- CdIn4Sb4Se in Cm: PET-OMat-S (machine-learned potential) (remark: doubtful) cell volume (20 atoms) 707.6 Å³
- Sr3GeO5 in P-43m: r²SCAN cell volume 150.0 Å³, number of atoms in the cell 9
- ordered Ta1.5Nb1.5Si in R32, rhombohedral: PBE unit cell volume (hexagonal axes, 24 atoms) 404.1 Å³
- Al3ZnCa2 in P63/mmc, hexagonal: r²SCAN unit-cell volume (12 atoms) 248.6 Å³
- AuSbS2 in Pnma, orthorhombic: SevenNet-0+D3(BJ) (machine-learned potential) conventional cell volume 369.8 Å³, number of formula units Z 4
- CuPt2W in P4/mmm, tetragonal: EAM (force field) cell volume 58.90 Å³, number of formula units Z 1
- InAl8 in I4/mmm, tetragonal: PET-OMat-S (machine-learned potential) volume of the conventional unit cell 319.4 Å³, number of formula units Z 2
- AlSc4AgSe8 in P-42m, tetragonal: PBEsol cell volume V 384.3 Å³, number of formula units Z 1
- CuIrNb2 in Pmm2, orthorhombic: PBE unit cell volume 63.22 Å³, number of atoms in the cell 4
- B2Te5 in I4/m, tetragonal: PW91 volume of the unit cell (14 atoms) 383.7 Å³, volume per atom 27.40 Å³
- Ag5PS4Cl2 in Amm2, orthorhombic: PBE unit cell volume 532.3 Å³, number of atoms in the cell 24
- HgCa7Sr8O16 in Fmmm, orthorhombic: r2SCAN0 unit cell volume 1969 Å³, number of formula units Z 4, volume per atom 15.38 Å³